Simulation summary

* zircon-type YVO4, yttrium-site tungsten (W_Y), 1 in every 6 substituted: MS-PBEl (remark: doubtful: it includes the strain energy of another functional's geometry) substitution energy E_sub 8.99 eV
* Cs2LiInF6 in P-3m1: HSE calculated direct band gap 7.810 eV
* HfSiO4 in I4_1/amd, phosphorus–aluminum complex (PSi–AlSi): HSE (remark: Al_Si–P_Si(-2) has rearranged away from the named sites) μ_spin(q = -2) 0 μB
* La3Rh2Sn4 in C2/m: r²SCAN mean La Bader volume 24.2 Å^3, mean Rh Bader volume 22.6 Å^3, mean Sn Bader volume 29.6 Å^3
* SrNiSn3 in I4mm, Sn-119 Mossbauer data: r²SCAN average isomer shift relative to CaSnO3 or SnO2 2.18 mm/s
* CeGdSbI2 in P3m1: r²SCAN+rVV10 minimum gadolinium–antimony bond distance d_min 3.05 angstrom, minimum cerium–antimony bond distance d_min 3.14 angstrom, minimum gadolinium–iodine bond distance d_min 3.19 angstrom, minimum cerium–iodine bond distance d_min 3.26 angstrom
* B-type AlP3O9 in P2_1/c: r²SCAN vibrational free energy at 50 K 106 meV per atom, vibrational free energy at 100 K 105 meV per atom, vibrational free energy at 200 K 100 meV per atom, vibrational free energy at 298 K 89 meV per atom, vibrational free energy at 600 K 27 meV per atom, vibrational free energy at 1000 K -105 meV per atom
* m-ZrO2, yttrium–yttrium complex (YZr–YZr): HSE (remark: the host may rearrange around Y_Zr–Y_Zr(+2); the host may rearrange around Y_Zr(+1)) pairing energy (Y_Zr (q = +1) + Y_Zr (q = +1) → (Y_Zr-Y_Zr) (q = +2), > 0 is attractive) 1.22 eV
* C2H8NO6P in P21/c: r²SCAN+rVV10 shifted to the HSE06 gap n (λ = 589 nm, E at 44° to a) 1.49, refractive index at 589 nm for light polarized along b 1.55, principal refractive index at 589 nm (axis inclined 24° to c) 1.56
* Rb4SiSe4 in P42/nmc: r²SCAN+rVV10 minimum silicon–selenium bond distance d_min 2.29 angstrom, minimum rubidium–selenium bond distance d_min 3.43 angstrom
* CdZn2S3 in Cc, Cd vacancy: r²SCAN with HSE06 band edges zero-phonon line (ZPL) for electron capture at q = -1 1.56 eV, reorganisation energy λ for electron capture by a centre of charge -1 0.40 eV, average vibrational quantum for electron capture by a centre of charge -1 23 meV, Huang–Rhys factor S (lower bound, electron capture, q = -1) 17.7, classical barrier height E_b for radiationless electron capture at defect charge -1 0.84 eV, PL band maximum ħω_max for radiative capture of a CBM electron in charge state -1 1.16 eV
* CeN in Fm-3m: B3LYP (remark: in its own antiferromagnetic order) magnetic moment per atom 0.00 Bohr magnetons per atom